First-principles data

r2SCAN+rVV10 shifted to the HSE06 gap gives AcBr6KNa2 [R3] a static refractive index n(0) of 1.71, an optical permittivity ε_opt of 2.94, a refractive index at 589 nm of 1.75, a zero-frequency electronic birefringence Δn(0) of 0.008, a birefringence value (Δn) at λ = 589 nm of 0.008 and an Abbe number of 34.

r2SCAN shifted to the HSE06 gap gives Cl6CuHgLi2 [P1] a static refractive index n(0) of 1.86, an optical permittivity ε_opt of 3.46, a refractive index at 589 nm of 1.93, a zero-frequency electronic birefringence Δn(0) of 0.157, a birefringence value (Δn) at λ = 589 nm of 0.198 and an Abbe number of 12.

r2SCAN+rVV10 shifted to the HSE06 gap predicts that ClIKLi [P3m1] has a static refractive index n(0) of 1.66, an optical permittivity ε_opt of 2.77, a refractive index at 589 nm of 1.69, a zero-frequency electronic birefringence Δn(0) of 0.031, a birefringence value (Δn) at λ = 589 nm of 0.036 and an Abbe number of 33.

r2SCAN shifted to the HSE06 gap predicts that Fe2La2O3S2 [I4/mmm] has a static refractive index n(0) of 2.28, an optical permittivity ε_opt of 5.22, a refractive index at 589 nm of 2.37, a zero-frequency electronic birefringence Δn(0) of 0.162, a birefringence value (Δn) at λ = 589 nm of 0.205 and an Abbe number of 19.

r2SCAN+U+rVV10 shifted to the HSE06 gap gives K3VCl7 [Cm] a static refractive index n(0) of 1.85, an optical permittivity ε_opt of 3.44, a refractive index at 589 nm of 2.13, a zero-frequency electronic birefringence Δn(0) of 0.091, a birefringence value (Δn) at λ = 589 nm of 0.307 and an E_onset (direct absorption, α = 1/μm) of 2.23 eV.

r2SCAN shifted to the HSE06 gap gives Na3SmTm2O6 [C2/m] a static refractive index n(0) of 1.82, an optical permittivity ε_opt of 3.30, a refractive index at 589 nm of 1.84, a zero-frequency electronic birefringence Δn(0) of 0.094, a birefringence value (Δn) at λ = 589 nm of 0.101 and an Abbe number of 41.

r2SCAN+rVV10 shifted to the HSE06 gap gives AlO8Te2V [P2_1/c] a static refractive index n(0) of 2.11, an optical permittivity ε_opt of 4.47, a refractive index at 589 nm of 2.18, a zero-frequency electronic birefringence Δn(0) of 0.141, a birefringence value (Δn) at λ = 589 nm of 0.157 and an Abbe number of 23.

r2SCAN+rVV10 shifted to the HSE06 gap predicts that chromium diselenide [R3m] has a static refractive index n(0) of 4.72, an optical permittivity ε_opt of 22.3, a refractive index at 589 nm of 4.02, a zero-frequency electronic birefringence Δn(0) of 2.132, a birefringence value (Δn) at λ = 589 nm of 0.777 and an E_onset (direct absorption, α = 1/μm) of 0.71 eV.

r2SCAN shifted to the HSE06 gap predicts that Ba4GeN4 [P-1] has a static refractive index n(0) of 2.56, an optical permittivity ε_opt of 6.57, a refractive index at 589 nm of 2.91, a zero-frequency electronic birefringence Δn(0) of 0.125, a birefringence value (Δn) at λ = 589 nm of 0.190 and an E_onset (direct absorption, α = 1/μm) of 2.22 eV.

r2SCAN+rVV10 shifted to the HSE06 gap gives Cl3La2O [C2/m] a static refractive index n(0) of 2.25, an optical permittivity ε_opt of 5.05, a refractive index at 589 nm of 2.75, a zero-frequency electronic birefringence Δn(0) of 0.092, a birefringence value (Δn) at λ = 589 nm of 2.205 and an E_onset (direct absorption, α = 1/μm) of 1.79 eV.

r2SCAN shifted to the HSE06 gap gives Cs7NaSi8 [Pa-3] a static refractive index n(0) of 2.53, an optical permittivity ε_opt of 6.39, a refractive index at 589 nm of 3.07, an E_onset (direct absorption, α = 1/μm) of 2.24 eV, a calculated energy difference ΔE (absorption onset minus band gap) of 0.09 eV and an E_onset (direct absorption, α = 10/μm) of 2.46 eV.

r2SCAN shifted to the HSE06 gap predicts that La8Si5ON14 [P-1] has a static refractive index n(0) of 2.41, an optical permittivity ε_opt of 5.80, a refractive index at 589 nm of 2.51, a zero-frequency electronic birefringence Δn(0) of 0.037, a birefringence value (Δn) at λ = 589 nm of 0.045 and an Abbe number of 18.

r2SCAN shifted to the HSE06 gap gives LiHfNiAl [F-43m] a static refractive index n(0) of 4.45, an optical permittivity ε_opt of 19.8, a refractive index at 589 nm of 4.46, an E_onset (direct absorption, α = 1/μm) of 1.62 eV, a calculated energy difference ΔE (absorption onset minus band gap) of 0.58 eV and an E_onset (direct absorption, α = 10/μm) of 1.68 eV.

r2SCAN+U shifted to the HSE06 gap predicts that Cl6CuMnNa2 [P1] has a static refractive index n(0) of 1.72, an optical permittivity ε_opt of 2.96, a refractive index at 589 nm of 1.83, a zero-frequency electronic birefringence Δn(0) of 0.156, a birefringence value (Δn) at λ = 589 nm of 0.327 and an E_onset (direct absorption, α = 1/μm) of 2.31 eV.

r2SCAN+rVV10 shifted to the HSE06 gap gives C9H4ClErN2O8 [P-1] a static refractive index n(0) of 1.83, an optical permittivity ε_opt of 3.33, a refractive index at 589 nm of 1.89, a zero-frequency electronic birefringence Δn(0) of 0.425, a birefringence value (Δn) at λ = 589 nm of 0.515 and an Abbe number of 16.

r2SCAN shifted to the HSE06 gap with spin–orbit coupling gives Na3NpO4(OH)2·2H2O [P2_1/c] a static refractive index n(0) of 1.70, an optical permittivity ε_opt of 2.90, a refractive index at 589 nm of 1.74, a zero-frequency electronic birefringence Δn(0) of 0.157, a birefringence value (Δn) at λ = 589 nm of 0.171 and an Abbe number of 28.

r2SCAN+U+rVV10 shifted to the HSE06 gap predicts that Ra2VBr6 [P21/c] has a static refractive index n(0) of 1.87, an optical permittivity ε_opt of 3.48, a refractive index at 589 nm of 1.90, a zero-frequency electronic birefringence Δn(0) of 0.016, a birefringence value (Δn) at λ = 589 nm of 0.017 and an Abbe number of 36.

r2SCAN+rVV10 shifted to the HSE06 gap gives C13H14N4S [Pc] a static refractive index n(0) of 1.79, an optical permittivity ε_opt of 3.21, a refractive index at 589 nm of 1.84, a zero-frequency electronic birefringence Δn(0) of 0.123, a birefringence value (Δn) at λ = 589 nm of 0.137 and an Abbe number of 23.

r2SCAN+rVV10 shifted to the HSE06 gap predicts that C10H12O4N2 [P-1] has a static refractive index n(0) of 1.71, an optical permittivity ε_opt of 2.94, a refractive index at 589 nm of 1.75, a zero-frequency electronic birefringence Δn(0) of 0.307, a birefringence value (Δn) at λ = 589 nm of 0.336 and an Abbe number of 32.

r2SCAN shifted to the HSE06 gap predicts that B2O6SbTl [Cc] has a static refractive index n(0) of 1.85, an optical permittivity ε_opt of 3.43, a refractive index at 589 nm of 1.89, a zero-frequency electronic birefringence Δn(0) of 0.058, a birefringence value (Δn) at λ = 589 nm of 0.060 and an Abbe number of 36.

r2SCAN+rVV10 shifted to the HSE06 gap gives CaCl9Cs3Ge2 [P-3m1] a static refractive index n(0) of 1.95, an optical permittivity ε_opt of 3.79, a refractive index at 589 nm of 2.03, a zero-frequency electronic birefringence Δn(0) of 0.008, a birefringence value (Δn) at λ = 589 nm of 0.012 and an Abbe number of 13.

r2SCAN+U shifted to the HSE06 gap gives Ac3Cu2MnO9 [P-3m1] a static refractive index n(0) of 3.54, an optical permittivity ε_opt of 12.5, a refractive index at 589 nm of 2.45, a zero-frequency electronic birefringence Δn(0) of 1.202, a birefringence value (Δn) at λ = 589 nm of 2.700 and an E_onset (direct absorption, α = 1/μm) of 1.14 eV.

r2SCAN+U shifted to the HSE06 gap predicts that HgMoO8S2 [R-3] has a static refractive index n(0) of 2.01, an optical permittivity ε_opt of 4.03, a refractive index at 589 nm of 1.59, a zero-frequency electronic birefringence Δn(0) of 0.274, a birefringence value (Δn) at λ = 589 nm of 0.329 and an E_onset (direct absorption, α = 1/μm) of 1.25 eV.

In the lab, NiF2 (P42/mnm) shows a refractive index of 1.56. r2SCAN+U shifted to the HSE06 gap predicts that rutile NiF2 [P42/mnm] has a static refractive index n(0) of 1.55, an optical permittivity ε_opt of 2.41, a refractive index at 589 nm of 1.57, a zero-frequency electronic birefringence Δn(0) of 0.027, a birefringence value (Δn) at λ = 589 nm of 0.027 and an Abbe number of 66.

r2SCAN+rVV10 shifted to the HSE06 gap gives Br6CsLaTl2 [R3] a static refractive index n(0) of 1.83, an optical permittivity ε_opt of 3.36, a refractive index at 589 nm of 1.88, a zero-frequency electronic birefringence Δn(0) of 0.022, a birefringence value (Δn) at λ = 589 nm of 0.025 and an Abbe number of 25.

r2SCAN+rVV10 shifted to the HSE06 gap predicts that NpIBr3 [Pmma] has a static refractive index n(0) of 2.11, an optical permittivity ε_opt of 4.46, a refractive index at 589 nm of 2.40, a zero-frequency electronic birefringence Δn(0) of 0.394, a birefringence value (Δn) at λ = 589 nm of 0.723 and an E_onset (direct absorption, α = 1/μm) of 2.13 eV.

r2SCAN+U shifted to the HSE06 gap predicts that Cs2F6LiW [Pmmn] has a static refractive index n(0) of 1.60, an optical permittivity ε_opt of 2.55, a refractive index at 589 nm of 1.61, a zero-frequency electronic birefringence Δn(0) of 0.003, a birefringence value (Δn) at λ = 589 nm of 0.003 and an Abbe number of 63.

r2SCAN+rVV10 shifted to the HSE06 gap predicts that C6H5NS4 [P2_1/c] has a static refractive index n(0) of 2.01, an optical permittivity ε_opt of 4.04, a refractive index at 589 nm of 2.14, a zero-frequency electronic birefringence Δn(0) of 0.147, a birefringence value (Δn) at λ = 589 nm of 0.176 and an Abbe number of 7.6.

r2SCAN shifted to the HSE06 gap gives Sr2PH [P21/c] a static refractive index n(0) of 2.41, an optical permittivity ε_opt of 5.83, a refractive index at 589 nm of 2.72, a zero-frequency electronic birefringence Δn(0) of 0.035, a birefringence value (Δn) at λ = 589 nm of 0.075 and an E_onset (direct absorption, α = 1/μm) of 2.47 eV.

r2SCAN+rVV10 shifted to the HSE06 gap predicts that C8H10N4Se2 [C2/c] has a static refractive index n(0) of 1.90, an optical permittivity ε_opt of 3.62, a refractive index at 589 nm of 1.99, a zero-frequency electronic birefringence Δn(0) of 0.115, a birefringence value (Δn) at λ = 589 nm of 0.203 and an Abbe number of 11.

r2SCAN+rVV10 shifted to the HSE06 gap gives BaF10S2 [C2/c] a static refractive index n(0) of 1.56, an optical permittivity ε_opt of 2.45, a refractive index at 589 nm of 1.58, a zero-frequency electronic birefringence Δn(0) of 0.096, a birefringence value (Δn) at λ = 589 nm of 0.104 and an Abbe number of 54.

r2SCAN+rVV10 shifted to the HSE06 gap predicts that PbInBrF2 [P21/m] has a static refractive index n(0) of 2.10, an optical permittivity ε_opt of 4.41, a refractive index at 589 nm of 2.21, a zero-frequency electronic birefringence Δn(0) of 0.045, a birefringence value (Δn) at λ = 589 nm of 0.060 and an Abbe number of 12.